Simulation summary

formula & space group & theory & result \\
\hline
L12 TaRh3 & Pm-3m & RPBE & unit cell volume (4 atoms) 59.92 Å³; volume per atom 14.98 Å³ \\
CsKCa2F6 & P4/mmm, No. 123 & r2SCAN0 & cell volume V 176.5 Å³; number of atoms in the cell 10; volume per atom 17.65 Å³ \\
PaPdPN & P4/nmm, No. 129 & r2SCAN & unit-cell volume (8 atoms) 125.0 Å³ \\
cubic gallium antimonide & - & vdW-DF2 & volume of the conventional unit cell (8 atoms) 265.0 Å³; volume per atom 33.13 Å³ \\